Calculated properties

Calculations on YRhGa3Ge [Cmcm] with r2SCAN yield a unit-cell volume (Z = 4) of 430.8 Å³ and a volume per atom of 17.95 Å³. With r²SCAN+rVV10, we obtain for rhombohedral PaKS2 [R-3m] a cell volume V (hexagonal axes) of 308.0 Å³ and a number of atoms in the cell of 12. Calculations on trigonal W5Nb4 [P-3m1] with PET-OMat-S (machine-learned potential) yield a unit-cell volume (9 atoms) of 153.1 Å³. With r2SCAN, we obtain for cubic SnCu2Li [Fm-3m] a unit cell volume (Z = 4) of 233.0 Å³. Calculations on monoclinic ThSr2Se4 [P21/c] with r2SCAN yield a unit cell volume (Z = 8) of 1707 Å³ and a volume per atom of 30.48 Å³. With r²SCAN+D3(BJ), we obtain for monoclinic AuSbS2 [Cm] a cell volume V (Z = 2) of 185.7 Å³ and a volume per atom of 23.22 Å³. With r2SCAN, we obtain for Rb4ThSe4 [P-1] a unit cell volume (Z = 1) of 365.8 Å³. With HSE06, we obtain for trigonal TlCaSbCl6 [P312] a cell volume V (Z = 1) of 303.0 Å³ and a volume per atom of 33.67 Å³. With LDA, we obtain for cubic IrTi6Sb [Pm-3] a conventional cell volume (Z = 1) of 125.2 Å³. With rigid-ion Morse (force field), we obtain for trigonal Co3MgO4 [P3m1] a conventional cell volume (8 atoms) of 96.00 Å³. Calculations on tetragonal Au5AgPd2Ca2 [P4/mbm] with r2SCAN yield a cell volume V (20 atoms) of 387.6 Å³ and a volume per atom of 19.38 Å³. Calculations on cubic nickel monosilicide [Fm-3m] with vdW-DF2 yield a conventional cell volume (8 atoms) of 117.1 Å³. With r2SCAN, we obtain for K2CdPbO4 [I-42m] a conventional cell volume of 313.6 Å³ and a number of formula units Z of 2. With BEEF-vdW, we obtain for monoclinic ZrHfSe2Te2 [Pm] a conventional cell volume of 181.7 Å³ and a number of atoms in the cell of 6. Calculations on RuMo [R-3m] with PBEsol yield a cell volume (hexagonal axes, Z = 3) of 86.19 Å³ and a volume per atom of 14.36 Å³. With PBEsol, we obtain for orthorhombic PdFe3B2 [Fmm2] a unit cell volume (Z = 4) of 228.5 Å³.